Computed values

With r2SCAN+rVV10, we obtain for Ta3CN (Cmcm) a formation energy of -0.72 eV per atom.
With r2SCAN, we obtain for AcFO (R-3m) a formation energy of -4.13 eV per atom.
With PBEsol, we obtain for A15 Cr3Si a formation energy of -0.40 eV per atom. Measurements on it find a formation enthalpy of -0.325 eV/atom (298 K).
With r2SCAN, we obtain for KOsO3 (potassium osmium oxide) (R-3) a formation energy of -1.41 eV per atom.
With r2SCAN+U, we obtain for BaLaBiMnO6 (P21) a formation energy of -2.51 eV per atom.
With PBE, we obtain for m-LaNbO4 (remark: doubtful: it includes the strain energy of another functional's geometry) a formation energy of -3.11 eV per atom.
Calculations on NiO4P (P3_121) with r2SCAN yield a formation energy of -1.70 eV per atom.
With rev-vdW-DF2, we obtain for Hf2H (hafnium hydride) (P3m1) a formation energy of -0.14 eV per atom.